Calculated properties

formula & space group & theory & remark & B/G & longitudinal sound velocity [km/s] & shear-wave speed c$_{s}$ [km/s] & Debye velocity [km/s] & Debye temperature θ$_{D}$ [K] & minimum lattice thermal conductivity κ$_{min}$ [W m⁻¹ K⁻¹] \\
\hline
CuGaCr$_{4}$Se$_{8}$ & F$\bar{4}$3m & r2SCAN & - & 2.06 & 4.82 & 2.61 & 2.92 & 316 & 0.74 \\
SrMg7Zn5 & Imm2 & r2SCAN & metallic, and in good metals electrons carry most of the heat & 1.50 & 4.97 & 2.95 & 3.27 & 359 & 0.82 \\
Rb$_{2}$CoSe$_{2}$ & Ibam & r2SCAN+rVV10 & - & 2.83 & 2.97 & 1.46 & 1.64 & 155 & 0.33 \\
Y2AgO4 & I4/mmm & r2SCAN & metallic, and in good metals electrons carry most of the heat & 3.58 & 5.71 & 2.58 & 2.91 & 365 & 1.1 \\
Sr$_{2}$AgGe & P2$_{1}$/m & r2SCAN & metallic, and in good metals electrons carry most of the heat & 1.74 & 3.57 & 2.04 & 2.26 & 216 & 0.44 \\
TiTa5Mn4 & P4/mmm & r2SCAN & metallic, and in good metals electrons carry most of the heat & 2.02 & 5.32 & 2.90 & 3.24 & 393 & 1.0 \\
CaYPt & Pnma & r2SCAN & metallic, and in good metals electrons carry most of the heat & 3.47 & 3.49 & 1.59 & 1.79 & 180 & 0.42 \\
MgGaTiO$_{4}$ & P4$_{1}$22 & r2SCAN+U & - & 2.10 & 8.14 & 4.39 & 4.91 & 665 & 2.0 \\
ScNiZn3 & Pm-3m & r2SCAN & metallic, and in good metals electrons carry most of the heat & 1.95 & 5.23 & 2.88 & 3.21 & 389 & 1.0 \\
SrPt2AlSi & P4/nmm & r2SCAN & metallic, and in good metals electrons carry most of the heat & 3.37 & 4.17 & 1.92 & 2.17 & 242 & 0.63 \\
Ba$_{8}$IrAu$_{2}$Zn & P2/m & r2SCAN & metallic, and in good metals electrons carry most of the heat & 2.57 & 2.33 & 1.18 & 1.32 & 108 & 0.20 \\
Co(SO$_{4}$)F & P$\bar{1}$ & r2SCAN+U & - & 2.45 & 5.23 & 2.69 & 3.01 & 392 & 1.1 \\
ErMn$_{2}$Ge$_{2}$ & I4/mmm & r2SCAN & metallic, and in good metals electrons carry most of the heat & 1.77 & 4.39 & 2.49 & 2.77 & 316 & 0.77 \\
Y$_{4}$SbAsTe$_{2}$ & P2/m & r2SCAN+rVV10 & metallic, and in good metals electrons carry most of the heat & 1.65 & 4.59 & 2.66 & 2.95 & 289 & 0.60 \\
NiTi$_{2}$S$_{4}$ & C2/m & r2SCAN & - & 1.39 & 6.14 & 3.72 & 4.11 & 483 & 1.2 \\
V$_{5}$CrRu$_{2}$ & I4/mmm & r2SCAN & metallic, and in good metals electrons carry most of the heat & 1.98 & 6.62 & 3.64 & 4.06 & 514 & 1.4 \\
ZrNbFe & Amm2 & r2SCAN & metallic, and in good metals electrons carry most of the heat & 3.00 & 5.00 & 2.40 & 2.70 & 309 & 0.81 \\
Sr$_{4}$Ca$_{3}$Ag$_{2}$ & C2/m & r2SCAN & metallic, and in good metals electrons carry most of the heat & 2.63 & 3.01 & 1.51 & 1.69 & 146 & 0.28 \\
Y5In3Al & P63/mcm & r2SCAN & metallic, and in good metals electrons carry most of the heat & 1.67 & 4.37 & 2.52 & 2.80 & 277 & 0.58 \\
Sc4HfAg3 & P4/mmm & r2SCAN & metallic, and in good metals electrons carry most of the heat & 2.43 & 4.38 & 2.26 & 2.53 & 274 & 0.66 \\
MnSn2Te4 & C2/m & r2SCAN+rVV10 & - & 2.77 & 3.02 & 1.49 & 1.67 & 160 & 0.35 \\
V$_{3}$Mo$_{3}$B$_{4}$ & Amm2 & r2SCAN & metallic, and in good metals electrons carry most of the heat & 1.41 & 8.73 & 5.27 & 5.83 & 791 & 2.2 \\
TiPdPt$_{4}$ & Cmmm & r2SCAN & metallic, and in good metals electrons carry most of the heat & 2.73 & 4.60 & 2.28 & 2.56 & 309 & 0.84 \\
Sc4Cu3In & R-3m & r2SCAN & metallic, and in good metals electrons carry most of the heat & 2.34 & 5.04 & 2.63 & 2.94 & 332 & 0.82 \\
Sr$_{3}$P$_{2}$ & P$\bar{3}$m1 & r2SCAN+rVV10 & - & 2.09 & 4.07 & 2.20 & 2.46 & 235 & 0.48 \\
SrCoRuO$_{6}$ & P312 & r2SCAN+U & - & 2.41 & 5.80 & 3.00 & 3.36 & 427 & 1.2 \\
Ca$_{3}$Zn$_{3}$Ga$_{2}$ & Cmcm & r2SCAN & metallic, and in good metals electrons carry most of the heat & 1.62 & 4.51 & 2.62 & 2.91 & 309 & 0.69 \\
EuPtAs & I4$_{1}$md & r2SCAN & metallic, and in good metals electrons carry most of the heat & 2.67 & 3.71 & 1.85 & 2.08 & 220 & 0.52 \\
Zr$_{2}$TiRu$_{3}$ & P4/mmm & r2SCAN & metallic, and in good metals electrons carry most of the heat & 2.18 & 6.00 & 3.20 & 3.58 & 420 & 1.1 \\
Ta$_{4}$RhIr$_{3}$ & Pmmm & r2SCAN & metallic, and in good metals electrons carry most of the heat & 2.66 & 4.81 & 2.41 & 2.70 & 321 & 0.85 \\
NaAlF4 & Cmcm & r2SCAN & - & 1.66 & 6.74 & 3.89 & 4.32 & 565 & 1.6 \\
ZnAl$_{2}$SiO$_{6}$ & C2/c & r2SCAN & - & 2.00 & 5.78 & 3.16 & 3.53 & 430 & 1.1 \\